{"formula": "ZnSc2Ga2O7", "sg": "P63mc", "case": "(10-10) surface", "xc": "r²SCAN", "surface ionization energy [eV]": 6.0}
{"formula": "cerium neptunium sulfide (Ce₄NpS₁₀)", "sg": "I4/m", "xc": "r2SCAN shifted to the HSE06 gap", "refractive index at long wavelengths": 3.21, "electronic permittivity": 10.3, "refractive index at 589 nm": 5.22, "birefringence at long wavelengths": 0.003, "birefringence at 589 nm": 0.032, "onset of direct absorption at 1 per μm [eV]": 1.82}
{"formula": "intermetallic SrAl₅", "sg": "P6/mmm", "xc": "r²SCAN", "reflectance (450 nm) [%]": 75, "reflectance (550 nm) [%]": 70, "reflectance (633 nm) [%]": 67, "reflectance (650 nm) [%]": 68}
{"formula": "lead hexafluorozirconate(001) slab", "sg": "Cmme", "case": "Pb termination above 4 F, from the bulk band edges", "xc": "r²SCAN", "surface electron affinity [eV]": 0.7}
{"formula": "chalcopyrite magnesium germanium diarsenide", "case": "wavelength: 670, thickness: 2500, diameter: 30, bias: 5, gap: HSE06, bands: semilocal, hole mobility: 130", "xc": "a photodiode's simulation (drift-diffusion from r2SCAN+rVV10 and HSE06, with an input set by hand)", "remark": "with an input set by hand", "photodiode bandwidth [GHz]": 23.85, "quantum efficiency at 670 nm [%]": 100, "bandwidth-efficiency product [GHz]": 23.75, "saturation current density [A/cm²]": 3137.0}
{"formula": "CsCOF3", "sg": "P21/c", "case": "neutral F vacancy (2-fold site), 24-atom cell", "xc": "HSE06", "computed widest gap near the Fermi level [eV]": 3.370, "computed gap between filled and empty levels [eV]": 3.370, "net spin moment of the cell [μB]": 1, "largest spin moment on one atom [μB]": 0.218}
{"formula": "Ti₂VO₃(PO₄)", "sg": "P1", "xc": "r2SCAN+U", "electrons per atom (filled shells, O 2p)": 5.0, "band centre from the valence band top (filled shells, O 2p) [eV]": -5.54}
{"formula": "intermetallic TiPt₄Cu", "sg": "F4̄3m", "case": "in the TiCo₄Cu lattice", "xc": "r²SCAN", "bulk modulus [GPa]": 769}
{"formula": "copper cobalt oxide (Cu₂CoO₄)", "sg": "Fd3̄m", "xc": "r2SCAN+U", "site moments (Cu) [μB]": 0.99, "site moments (Co) [μB]": -2.29, "site moments (O) [μB]": 0.38}
{"formula": "Li2SrI4", "sg": "C2/m", "xc": "r2SCAN+rVV10", "nearest neighbours (Li–I) [Å]": 2.72, "nearest neighbours (Sr–I) [Å]": 3.25}
{"formula": "intermetallic Ti₃Ta₂Rh", "sg": "Cmmm", "xc": "r²SCAN", "states at Fermi level with spin-orbit coupling [per eV per atom]": 1.07, "cohesive energy with spin-orbit coupling [eV/atom]": 5.95}
{"formula": "intermetallic V₄Ir₅Al", "sg": "P4/mmm", "xc": "r²SCAN", "bulk modulus [GPa]": 269}
{"formula": "Y2NiTiO6", "sg": "P21/c", "case": "at 600 K", "xc": "r2SCAN+U", "lattice thermal conductivity within one 100 nm grain (a) [W/(m K)]": 2.4, "lattice thermal conductivity within one 100 nm grain (b) [W/(m K)]": 2.4, "lattice thermal conductivity within one 100 nm grain (c) [W/(m K)]": 2.3}
{"formula": "rhombohedral Pd₂₀Te₇ (112̄0)/tetragonal ZrS (001) interface", "xc": "r2SCAN+rVV10", "work of separation [J/m²]": 1.12, "shortest distance across [Å]": 2.36, "contact potential [eV]": 1.41}
{"formula": "intermetallic Ti₂V₁₁Al₃", "sg": "Pm3̄m", "case": "double counting: fixed, bands: pbesol, kelvin: 600", "xc": "PBEsol+DMFT at 600 K with a fixed double counting, paramagnetic", "paramagnet's gap by DMFT [eV]": 0.0, "mass enhancement by DMFT": 1.47, "electronic heat capacity coefficient γ by DMFT, per formula unit [mJ/(mol K²)]": 91.0, "paramagnet's largest lasting local moment along one axis by DMFT [μB]": 0.61, "largest instantaneous local moment along one axis by DMFT [μB]": 2.05}
{"formula": "rubidium samarium oxide (RbSmO₂)", "sg": "R3̄m", "case": "samarium on the rubidium site", "xc": "r2SCAN with HSE06 band edges", "remark": "further charges may be stable; 4f levels left out", "transition level above valence band (+2/+1) [eV]": 4.21, "transition level below conduction band (+2/+1) [eV]": 0.72}
{"formula": "dihydrogen telluride", "sg": "P2₁/m", "xc": "HSE06", "computed band gap with spin-orbit coupling [eV]": 0.00}
{"formula": "sodium cobalt palladium oxide (Na₂CoPdO₄)", "sg": "P2/m", "xc": "r2SCAN+U shifted to the HSE06 gap", "computed onset above band gap [eV]": 0.86, "onset of direct absorption at 10 per μm [eV]": 2.58, "direct absorption at 589 nm [per μm]": 0.00, "efficiency of an ideal solar cell 0.5 μm thick by direct absorption [%]": 7.9}
{"formula": "scheelite strontium tungsten oxide", "sg": "I4₁/a", "xc": "HSEsol", "electronic permittivity": 3.30}
{"formula": "intermetallic Y₂Ir₃Al₉", "sg": "Cmcm", "xc": "r²SCAN", "resistivity times mean free path along worst axis [×10⁻¹⁶ Ω m²]": 41.5}
{"formula": "Ca2LaRuC4", "sg": "C2/m", "xc": "r²SCAN", "absorption of a small sphere in water (400 to 700 nm) [μm²/μm³]": 16, "absorption of a small sphere in water (700 to 1350 nm) [μm²/μm³]": 7.2}
{"formula": "SrAg2GaIn", "sg": "Imm2", "xc": "r2SCAN+D3(BJ)", "density of states within about 0.2 eV of the Fermi level [states/eV per atom]": 0.428}
{"formula": "intermetallic LuFe₆Ga₆", "sg": "Immm", "xc": "r²SCAN", "volume [Å³/atom]": 14}
{"formula": "yttrium scandium sulfide (Y₅ScS₆)", "sg": "C2/m", "xc": "r²SCAN", "bulk modulus [GPa]": 100}